Simulation summary

TiVAl2 in #123; GAM; D(E) averaged from about 0.2 eV below to about 0.2 eV above E_F 0.757 states/eV per atom; Fermi-surface average of v_F 3.176 10⁵ m/s; direction-averaged ω_p 4.373 eV; unscreened plasma energy in the basal plane 4.075 eV; Drude plasma energy ħω_p along the c axis 4.915 eV; product of resistivity and electron mean free path, averaged over directions 10.75 10⁻¹⁶ Ω m²
CuAlTeSe in #9; an optimally tuned hybrid (PBE-based); tuned percentage of short-range HF exchange 26.2 %; spread of the Wannier function used for tuning 4.47 Å²
SnWS2Se2 in C2/m; r2SCAN (remark: doubtful: it includes the strain energy of another functional's geometry); enthalpy of formation -0.4 eV per atom
BaCa2Pd in #63; r2SCAN; ρλ figure of merit along the worst transport axis 45.1 ×10⁻¹⁶ Ω m²
RbCdGeP2 in #2; r²SCAN+rVV10; energy separation between the two highest valence bands 0.34 eV
Hf5Pd in #65; r²SCAN+rVV10; D(E) averaged from about 0.2 eV below to about 0.2 eV above E_F 1.091 states/eV per atom
Mg2HfZr3In6 in I4mm, at 3 GPa; r2SCAN; lowest Γ-point phonon frequency excluding acoustic modes (imaginary reported as negative) 53.32 1/cm
TiRu3 in #221; PBEsol; lowest Γ-point phonon frequency excluding acoustic modes (imaginary reported as negative) 141.9 1/cm
zircon-type EuCrO4, (1 0 0) surface, 10.9 Å slab; PBEsol; maximum spin magnetic moment on a single atom 6.399 Bohr magnetons
Cs2Te5 in #12; r2SCAN (remark: doubtful: differences from other cells or methods may come from unequal k-meshes, smearings or other settings); directionally averaged linear coefficient of thermal expansion (CTE) at room temperature 32.31 ppm/°C; Grüneisen parameter at room temperature 1.371
Sc2ZrIr9 in #123; r2SCAN; CIELAB lightness L* 82; a* coordinate in CIELAB color space -2; CIELAB b* (+ yellow, − blue) 11; chroma (C*_ab) 12
GdSc2ZnN in P4/mmm, at 10 GPa; PBEsol; dilatation ΔV/V -8.110 %
Ba2AgBiO6 in #12; r2SCAN; V/N 16 A^3/atom
Sc2Mg2Ag2AuZn in #115; r2SCAN; Im ε_inter at ħω = 3 eV 9.1; Im ε_inter at ħω = 5 eV 8.5
RbCuPaTe3 in #63; r²SCAN+rVV10; a-axis electron effective mass 3.9 m₀; electron effective mass along b 9.7 m₀; electron effective mass along the c axis 10 m₀
BaSrIrCu in #160; r²SCAN+rVV10; shortest Ir–Cu distance 2.48 Å; shortest Sr–Cu distance 3.12 Å; shortest Ba–Ir distance 3.21 Å